{"compound": "LaMgReO6", "space_group": "P312", "method": "r2SCAN", "mean Bader charge (La) [e]": 2.31, "mean Bader charge (Mg) [e]": 1.76, "mean Bader charge (Re) [e]": 3.15, "mean Bader charge (O) [e]": -1.20}
{"compound": "BaGa2Sn2", "space_group": "I4/mmm", "method": "r2SCAN", "mean Bader charge (Ba) [e]": 1.30, "mean Bader charge (Ga) [e]": -0.27, "mean Bader charge (Sn) [e]": -0.38}
{"compound": "AcTc2O8Br", "space_group": "C2/m", "method": "r2SCAN", "mean Bader charge (Ac) [e]": 2.42, "mean Bader charge (Tc) [e]": 2.64, "mean Bader charge (O) [e]": -0.88, "mean Bader charge (Br) [e]": -0.70}
{"compound": "YCo2Ga", "space_group": "Pmma", "method": "r2SCAN", "mean Bader charge (Y) [e]": 1.59, "mean Bader charge (Co) [e]": -0.40, "mean Bader charge (Ga) [e]": -0.79}
{"compound": "SrCu2Al9", "space_group": "I41/amd", "method": "r2SCAN", "mean Bader charge (Sr) [e]": 1.30, "mean Bader charge (Cu) [e]": -1.68, "mean Bader charge (Al) [e]": 0.23}
{"compound": "V5Cr", "space_group": "Cmmm", "method": "r2SCAN", "mean Bader charge (V) [e]": 0.14, "mean Bader charge (Cr) [e]": -0.71}
{"compound": "KLiPuS3", "space_group": "Cmcm", "method": "r2SCAN", "mean Bader charge (K) [e]": 0.85, "mean Bader charge (Li) [e]": 0.87, "mean Bader charge (Pu) [e]": 1.96, "mean Bader charge (S) [e]": -1.23}
{"compound": "Mg2Ag3In", "space_group": "Cmmm", "method": "r2SCAN", "mean Bader charge (Mg) [e]": 1.57, "mean Bader charge (Ag) [e]": -1.08, "mean Bader charge (In) [e]": 0.11}
{"compound": "C12H10N2O4S", "space_group": "P-1", "method": "r2SCAN+rVV10", "mean Bader charge (C) [e]": 0.03, "mean Bader charge (H) [e]": 0.13, "mean Bader charge (O) [e]": -0.94, "mean Bader charge (N) [e]": -0.56, "mean Bader charge (S) [e]": 3.15}
{"compound": "La3In2Al", "space_group": "P-3m1", "method": "r2SCAN", "mean Bader charge (La) [e]": 1.16, "mean Bader charge (In) [e]": -1.16, "mean Bader charge (Al) [e]": -1.17}
{"compound": "TmTe2", "space_group": "P4/nmm", "method": "r2SCAN+rVV10", "mean Bader charge (Tm) [e]": 1.77, "mean Bader charge (Te) [e]": -0.89}
{"compound": "Fr3PaTe8", "space_group": "I-42m", "method": "r2SCAN+rVV10", "mean Bader charge (Fr) [e]": 0.80, "mean Bader charge (Pa) [e]": 1.85, "mean Bader charge (Te) [e]": -0.53}
{"compound": "Sc2RuAl", "space_group": "P4/mmm", "method": "r2SCAN", "mean Bader charge (Sc) [e]": 1.45, "mean Bader charge (Ru) [e]": -1.92, "mean Bader charge (Al) [e]": -0.97}
{"compound": "TaV3Ru4", "space_group": "R-3m", "method": "r2SCAN", "mean Bader charge (Ta) [e]": 1.29, "mean Bader charge (V) [e]": 1.09, "mean Bader charge (Ru) [e]": -1.14}
{"compound": "MnInHfS3", "space_group": "Cmcm", "method": "r2SCAN", "mean Bader charge (Mn) [e]": 0.99, "mean Bader charge (In) [e]": 0.56, "mean Bader charge (Hf) [e]": 2.12, "mean Bader charge (S) [e]": -1.22}
{"compound": "CaAl2Ge2O8", "space_group": "P-3", "method": "r2SCAN", "mean Bader charge (Ca) [e]": 1.68, "mean Bader charge (Al) [e]": 2.57, "mean Bader charge (Ge) [e]": 2.51, "mean Bader charge (O) [e]": -1.48}
{"compound": "Y4Rh3Ge", "space_group": "Pmm2", "method": "r2SCAN", "mean Bader charge (Y) [e]": 1.61, "mean Bader charge (Rh) [e]": -1.68, "mean Bader charge (Ge) [e]": -1.39}
{"compound": "Nb4RhPt3", "space_group": "P4/mmm", "method": "r2SCAN", "mean Bader charge (Nb) [e]": 1.10, "mean Bader charge (Rh) [e]": -1.03, "mean Bader charge (Pt) [e]": -1.12}
{"compound": "Rb6I2BrCl2", "space_group": "C2/m", "method": "r2SCAN+rVV10", "mean Bader charge (Rb) [e]": 0.80, "mean Bader charge (I) [e]": -0.84, "mean Bader charge (Br) [e]": -0.86, "mean Bader charge (Cl) [e]": -0.88}
{"compound": "Li3SbSe4", "space_group": "I-42m", "method": "r2SCAN+rVV10", "mean Bader charge (Li) [e]": 0.88, "mean Bader charge (Sb) [e]": 1.26, "mean Bader charge (Se) [e]": -0.97}
{"compound": "Na2LiCoF6", "space_group": "I4/m", "method": "r2SCAN+U", "mean Bader charge (Na) [e]": 0.92, "mean Bader charge (Li) [e]": 0.92, "mean Bader charge (Co) [e]": 1.76, "mean Bader charge (F) [e]": -0.75}
{"compound": "Hf4RhN2", "space_group": "Cmcm", "method": "r2SCAN", "mean Bader charge (Hf) [e]": 1.59, "mean Bader charge (Rh) [e]": -2.39, "mean Bader charge (N) [e]": -1.99}
{"compound": "Ti3Fe8Si", "space_group": "R3m", "method": "r2SCAN", "mean Bader charge (Ti) [e]": 1.31, "mean Bader charge (Fe) [e]": -0.43, "mean Bader charge (Si) [e]": -0.50}
{"compound": "IrPtSi2", "space_group": "Pmc21", "method": "r2SCAN", "mean Bader charge (Ir) [e]": -1.39, "mean Bader charge (Pt) [e]": -1.19, "mean Bader charge (Si) [e]": 1.29}